Calculations on C13H13NO in P-1, triclinic with r2SCAN+rVV10 shifted to the HSE06 gap yield a n∞ of 1.80, a high-frequency dielectric constant of 3.22, a real refractive index (589 nm) of 1.84, a birefringence Δn at long wavelengths of 0.263, a 589 nm birefringence of 0.298 and a νd of 23. With r2SCAN+rVV10, we obtain for NaAsTe2 in C2 a hull distance of 26 meV atom⁻¹, an E_coh of 2.72 eV per atom, a D_calc of 4.88 g/cm³ and a heat of formation with spin-orbit effects included of -0.420 eV per atom. With r2SCAN meta-GGA, we obtain for Ba2CuIr in R3m, rhombohedral ((0001) biaxial strain, ε = -1.5%) a lowest Γ-point phonon frequency excluding acoustic modes (imaginary reported as negative) of 56.26 cm⁻¹. Calculations on O4TaTi in P2/m, monoclinic with r2SCAN+rVV10 yield an E_exfol of 23.4 meV/Å². With r2SCAN meta-GGA, we obtain for NiCu2Au8 in C2/m an enthalpy of formation of 0.02 eV per atom. With HSE06 hybrid DFT, we obtain for the v_Si-Se_Si associate in diamond cubic Si a binding energy (isolated defects minus complex) for Se_Si^+ + v_Si^0 -> (Se_Si–v_Si)^+ of 2.46 eV, a binding energy (isolated defects minus complex) for Se_Si^+ + v_Si^- -> (Se_Si–v_Si)^0 of 2.62 eV and a binding energy (isolated defects minus complex) for Se_Si^0 + v_Si^- -> (Se_Si–v_Si)^- of 2.49 eV. With PET-OMat-S (machine-learned potential), we obtain for Ge2Mo2TaZr in P4mm, tetragonal a lowest Γ-point phonon frequency excluding acoustic modes (imaginary reported as negative) of 83.45 cm⁻¹. Calculations on Eu3H4O5 in P-3m1, trigonal with r2SCAN+rVV10 yield an average volume of europium atoms by Bader partitioning of 18.6 Å³, an average volume of oxygen atoms by Bader partitioning of 17.5 Å³ and an average volume of hydrogen atoms by Bader partitioning of 2.9 Å³. With DFT-LDA, we obtain for Ag2BrI in P4/mmm, tetragonal (in the Na2BrI lattice) a computed Eg^dir of 1.975 eV. Calculations on cementite-type PPd3 with r2SCAN meta-GGA yield a mean Bader effective charge QB of Pd of -0.02 e and a mean Bader effective charge QB of P of 0.06 e. Calculations on BaF6GaIn in P3m1, trigonal with r2SCAN meta-GGA yield an electron effective mass m* of 0.79 m_e. Calculations on Sc4Pd2AgAu in R-3m with r2SCAN meta-GGA yield a Sc 3d partial density of states at the Fermi level per eV per Sc atom of 0.84, a Pd 4d partial density of states at the Fermi level per eV per Pd atom of 0.22, an Ag 4d partial density of states at the Fermi level per eV per Ag atom of 0.072 and an Au 5d partial density of states at the Fermi level per eV per Au atom of 0.12.